| compound | space group | method | result |
|---|---|---|---|
| Zr2Ba3S7 | Cmmm, No. 65 | r2SCAN+rVV10 | me* along c 0.19 mₑ; me* along a 0.21 mₑ |
| FeMo2Se4 | P-1 | r2SCAN | effective electron mass at 4° to the ab-plane normal 0.23 mₑ; electron effective mass at 4° from the b axis 1.7 mₑ; effective mass of electrons at an angle of 4° to the crystallographic a axis 2.9 mₑ |
| Pu2AcCs2O7 | P1, No. 1 | r2SCAN | me* along a 5.1 mₑ |
| YbFr2Cl4 | I4/mmm, No. 139 | r2SCAN+rVV10 | effective mass of conduction electrons within the a–b plane 0.37 mₑ; me* along c 0.40 mₑ |
| CuNaKP2O7 | P21/c, No. 14 | r2SCAN | me* along a 49 mₑ |
| Pu3LiCs4O12 | Fmm2, No. 42 | r2SCAN | me* along a 1.4 mₑ; electron effective mass along the b axis 19 mₑ |
| Na3PdSc3O8 | R-3m | r2SCAN | effective mass of conduction electrons within the a–b plane 0.88 mₑ; me* along c 1.9 mₑ |
| Tl2LaYSe4 | P2/m | r2SCAN+rVV10 | me* along a 0.52 mₑ; electron effective mass along the b axis 0.94 mₑ; electron effective mass perpendicular to the ab plane 3.9 mₑ |
| C2H2F3NO | P212121, No. 19 | r2SCAN+rVV10 | me* along c 9.7 mₑ; me* along a 14 mₑ; electron effective mass along the b axis 20 mₑ |
| Al4SrTe7 | Pmn21, No. 31 | r2SCAN+rVV10 | me* along a 0.20 mₑ; me* along c 1.0 mₑ; electron effective mass along the b axis 2.2 mₑ |
| BaV3(BO3)4 | P1 | r2SCAN+U | effective mass of electrons at an angle of 17° to the crystallographic a axis 15 mₑ; effective mass of electrons at an angle of 21° to [101] 24 mₑ |
| AlCuGeSe4 | I-4, No. 82 | r2SCAN | effective mass of conduction electrons within the a–b plane 0.41 mₑ; me* along c 0.38 mₑ |